* InGaAlN2P (space group C2): SevenNet-l3i5 (machine-learned potential) unit cell volume 370.8 Å³, number of formula units Z 4, volume per atom 15.45 Å³
* NaGaCr2O8 (space group C2/m): r2SCAN conventional cell volume 313.9 Å³, number of atoms in the cell 24, volume per atom 13.08 Å³
* Yb (space group Fm-3m): r2SCAN+rVV10 volume of the unit cell 136.0 Å³, number of atoms in the cell 4
* PbCdS2 (space group R-3m): PET-MAD-S 1.6 (machine-learned potential) volume of the unit cell (hexagonal axes) 279.2 Å³, number of atoms in the cell 12
* CuAl (space group R-3m): PBEsol unit cell volume (hexagonal axes, 12 atoms) 162.3 Å³
* AuInTe2 (space group P1): PET-OMAD-S (machine-learned potential) unit cell volume (Z = 2) 237.1 Å³
* HfPt6Ga (space group P4/mmm): PBEsol volume of the conventional unit cell 122.4 Å³, number of atoms in the cell 8, volume per atom 15.31 Å³
* Ca2PbWO6 (space group C2/m): LDA volume of the unit cell (20 atoms) 274.8 Å³, volume per atom 13.74 Å³
* Ge2Sb2Se5 (space group P-3m1): rev-vdW-DF2 unit-cell volume (9 atoms) 225.8 Å³
* Al8P5As3 (space group Amm2): r2SCAN cell volume V 684.6 Å³, number of formula units Z 2
* Lu3Ga5O12 garnet: HSE06 unit cell volume 1811 Å³, number of formula units Z 8, volume per atom 11.32 Å³
* L10 AuCu: EAM (force field) conventional cell volume (2 atoms) 28.85 Å³
* ZrMnSb (space group P4/nmm): MACE-MPA-0 (machine-learned potential) (remark: doubtful: it relaxed to a cell whose proportions differ from the given one's by over 8%) volume of the unit cell 116.2 Å³, number of formula units Z 2
* CeZn2Ga2 (space group I4/mmm): r2SCAN unit cell volume (Z = 2) 190.1 Å³
* VSiO3 (space group C2/c): r2SCAN+rVV10 conventional cell volume 413.2 Å³, number of formula units Z 8
* NaRuFeP2 (space group C2): r2SCAN cell volume 434.1 Å³, number of atoms in the cell 30